Simulation summary

crystal; space group; system; method; remark; result
MnTiSe4; C2/m; -; r2SCAN+rVV10; -; bulk modulus 35 GPa
clinopyroxene MgCaGe₂O₆; -; O-site vacancy, 8f site, fractional coordinates 0.14, 0.26, 0.66; HSE; further charges may be stable; "charge-state transition level (0/2+) referenced to the VBM 2.65 eV; charge-state transition level (0/2+) under the CBM 2.53 eV"
Au₂PdMg₂; C2/m; -; r²SCAN; -; "400–700 nm absorption cross section per volume of a sphere in water in the small-particle limit 29 μm²/μm³; 700–1350 nm absorption cross section per volume of a sphere in water in the small-particle limit 2.8 μm²/μm³"
Li2NiGe; F-43m; -; HSE; -; calculated energy gap 0.00 eV
RuAgO₃; R3̄c; -; HSE; -; calculated energy gap 1.67 eV
Li8Si; I4/mmm; -; GGA-PBEsol; -; volume 17.0 Å³ per atom
Al₁₁ZnTi₄; P4mm; -; r²SCAN; -; Fermi-level density of states 0.30 per eV per atom
RhCuKF₆; Imma; -; r²SCAN; -; magnetization M 0.00 μB/atom
Cu₄SiGeTe₆; Cm; -; r²SCAN; -; "mass density 5.867 g/cm3; mean distance to the closest neighbouring atom 2.548 Å; a-axis length 7.289 Å; unit-cell edge length b 12.58 Å; c-axis lattice parameter 7.287 Å; β angle of the conventional unit cell 108.3 degrees"
PtPd₃Sr₂Si₄; P4̄m2; -; r²SCAN; -; Fermi-level density of states 0.43 per eV per atom
CrFeMnO₄; P4₁22; -; r2SCAN+U; -; "opposite-spin valence band edge below the VBM 0.91 eV; energy of the other spin channel's band edge above the conduction band minimum 1.69 eV"
ZnIrCa₂; Amm2; -; r²SCAN; metallic, and in good metals electrons carry most of the heat; "B/G 1.93; longitudinal elastic wave velocity (v_l) 3.80 km/s; transverse wave speed c_T 2.11 km/s; mean sound speed 2.35 km/s; Debye temp. 243 K; lower limit of lattice thermal conductivity 0.54 W m⁻¹ K⁻¹"
Zr4PtCu; I422; -; r²SCAN; -; "shortest Pt–Cu bond length 2.64 Å; shortest Zr–Cu bond length 2.84 Å"
Ag₂B₄O₇; P1̄; -; r²SCAN; -; volume 10.5 Å³ per atom
BaPtZn2; R3m; -; r²SCAN; -; bulk modulus 59 GPa
AuCu₈Se₆; R3̄; -; r²SCAN; -; D(E_F) with spin-orbit interaction 0.45 per eV per atom
Pt₆BaB₄; P3̄m1; -; r²SCAN; -; "elongation of the Wulff polyhedron 1.56; flatness of the Wulff polyhedron 1; area fraction of the dominant facet family in the Wulff shape 29 %; area-weighted mean surface energy from the Wulff construction 1.23 J/m²; ΔE_f (5 nm particle) -0.345 eV per atom; Wulff crystal sphericity 0.94"
Zn₂GeSiN₄; Pmn2₁; -; HSE; -; highest principal lattice thermal conductivity at 300 K from the Peierls–Boltzmann equation with the HSE06 hybrid functional 64.51 W m⁻¹ K⁻¹
C₉H₁₀N₄O; P1̄; -; r2SCAN+rVV10; -; "effective mass of electrons at an angle of 19° to the crystallographic a axis 3.1 m_0; electron m* at 20° relative to [110] 4.1 m_0; electron effective mass at 16° from c* 7.1 m_0"
Cs2Te2O5; Pbca; -; r²SCAN; -; "distance to the convex hull 0.0 meV per atom; cohesive energy 3.69 eV per atom; mass density 5.03 g/cm3; energy of formation including the spin-orbit interaction -1.450 eV per atom"
In₂CuAu; P6̄m2; -; HSE; doubtful; average v_F 11.57 10⁵ m/s
MgCo2(PO4)2; P21/c; -; r2SCAN+U; -; "per-axis rms displacement of Mg atoms from equilibrium at 298 K 0.084 Å; per-axis rms displacement of Co atoms from equilibrium at 298 K 0.083 Å; per-axis rms displacement of P atoms from equilibrium at 298 K 0.071 Å; per-axis rms displacement of O atoms from equilibrium at 298 K 0.093 Å"
GaFe₃Li₄O₈; R3̄m; -; r2SCAN+U; -; E_f -2.00 eV per atom
Pd₅SbAs; P4/mmm; -; r²SCAN; -; E_f -0.40 eV per atom